{"formula": "PF3", "sg": "Pnma, no. 62", "xc": "r2SCAN+rVV10", "volume of the unit cell [Å³]": 263.4, "number of formula units Z": 4}
{"formula": "TaWMo", "sg": "Fmm2", "xc": "DFT (LDA)", "unit cell volume (12 atoms) [Å³]": 190.5, "volume per atom [Å³]": 15.88}
{"formula": "Sc3LaC", "sg": "Pm-3m", "xc": "rSCAN", "cell volume [Å³]": 106.5, "number of atoms in the cell": 5}
{"formula": "Mg4IrPtSi2", "sg": "P-6m2, no. 187", "xc": "DFT-PBEsol", "unit cell volume (8 atoms) [Å³]": 132.8}
{"formula": "Cs2NaAuF6", "sg": "P4/mmm", "xc": "r2SCAN+rVV10", "volume of the conventional unit cell [Å³]": 177.7, "number of formula units Z": 1}
{"formula": "LaZn5", "sg": "P6/mmm, no. 191", "xc": "DFT-PBE", "cell volume (6 atoms) [Å³]": 105.8, "volume per atom [Å³]": 17.63}
{"formula": "LaYCo10", "sg": "Pmmm, no. 47", "xc": "DFT-r2SCAN", "cell volume V [Å³]": 171.5, "number of formula units Z": 1}
{"formula": "CsNb(PO4)2", "sg": "C2/m", "xc": "DFT-r2SCAN", "unit cell volume [Å³]": 406.6, "number of atoms in the cell": 24}
{"formula": "ordered ZnGe0.5Si0.5As2", "sg": "I-42m, no. 121", "xc": "DFT-PBEsol", "unit cell volume [Å³]": 349.1, "number of atoms in the cell": 16}
{"formula": "Na2LiGaF6", "sg": "Fm-3m, no. 225", "xc": "DFT-r2SCAN", "volume of the conventional unit cell [Å³]": 446.4, "number of atoms in the cell": 40}
{"formula": "Cu2ZnTeO6", "sg": "C2/c", "xc": "r2SCAN+U", "conventional cell volume [Å³]": 502.8, "number of atoms in the cell": 40}
{"formula": "KGaOS", "sg": "Pmc21, no. 26", "xc": "DFT-r2SCAN", "unit cell volume [Å³]": 171.8, "number of formula units Z": 2, "volume per atom [Å³]": 21.47}
{"formula": "Ba3LaRu2Ta2O12", "sg": "Pn-3m, no. 224", "xc": "DFT-r2SCAN", "unit cell volume (40 atoms) [Å³]": 528.8, "volume per atom [Å³]": 13.22}
{"formula": "AuGa2", "sg": "Fm-3m", "xc": "DFT-r2SCAN", "conventional cell volume (12 atoms) [Å³]": 226.9}
{"formula": "NbV", "sg": "Cmmm, no. 65", "xc": "DFT-PBE", "unit cell volume (Z = 2) [Å³]": 63.64}
{"formula": "P4O8", "sg": "C2/c", "xc": "rev-vdW-DF2", "unit cell volume [Å³]": 659.5, "number of atoms in the cell": 48}
{"formula": "La3C2", "sg": "P-3m1, no. 164", "xc": "MACE-MPA-0 (machine-learned potential)", "unit cell volume (5 atoms) [Å³]": 128.6}
{"formula": "Sc3BiS2", "sg": "Immm, no. 71", "xc": "DFT-PBEsol", "unit cell volume [Å³]": 241.3, "number of atoms in the cell": 12}
{"formula": "Li2SiF6", "sg": "P-31m, no. 162", "xc": "DFT-PBEsol", "unit cell volume [Å³]": 82.63, "number of atoms in the cell": 9, "volume per atom [Å³]": 9.181}
{"formula": "PbScAuSe3", "sg": "P21/m", "xc": "DFT-PBEsol", "cell volume (12 atoms) [Å³]": 276.6}
{"formula": "O1-CoO2", "sg": "P-3m1", "xc": "r2SCAN+U", "volume of the unit cell [Å³]": 31.44, "number of formula units Z": 1}
{"formula": "Y2RuCo3", "sg": "R-3m, no. 166", "xc": "DFT-r2SCAN", "cell volume (hexagonal axes, Z = 3) [Å³]": 292.6}
{"formula": "TlGa2(BO3)3", "sg": "Cc", "xc": "r2SCAN+rVV10", "unit cell volume [Å³]": 567.6, "number of formula units Z": 4}
{"formula": "W5TaN6", "sg": "P3m1, no. 156", "xc": "DFT-r2SCAN", "unit cell volume [Å³]": 142.7, "number of formula units Z": 1}
{"formula": "LaBi12Sc11O36", "sg": "P1, no. 1", "xc": "DFT-r2SCAN", "conventional cell volume [Å³]": 833.4, "number of atoms in the cell": 60}
{"formula": "RbSrCO3F", "sg": "P-6m2, no. 187", "xc": "r2SCAN+D3(BJ)", "conventional cell volume [Å³]": 114.8, "number of formula units Z": 1}
{"formula": "W3Pt6Co2Cu", "sg": "Cmmm", "xc": "SevenNet-l3i5 (machine-learned potential)", "cell volume [Å³]": 345.3, "number of atoms in the cell": 24}
{"formula": "CdIn2Se4", "sg": "P-42m, no. 111", "xc": "WC", "volume of the conventional unit cell (7 atoms) [Å³]": 196.7}
{"formula": "CuGaAsBr", "sg": "I212121", "xc": "DFT-PBE", "cell volume (Z = 4) [Å³]": 398.5}
{"formula": "cubic perovskite BaMoO3", "sg": "Pm-3m, no. 221", "xc": "HSE12s+SOC", "unit cell volume [Å³]": 64.20, "number of atoms in the cell": 5}
{"formula": "Ba2SSe", "sg": "P4/mmm", "xc": "optB88-vdW", "cell volume [Å³]": 141.9, "number of atoms in the cell": 4, "volume per atom [Å³]": 35.46}
{"formula": "ordered Sc0.5In0.5N", "sg": "C2/m, no. 12", "xc": "PET-OMat-S (machine-learned potential)", "cell volume (16 atoms) [Å³]": 196.7}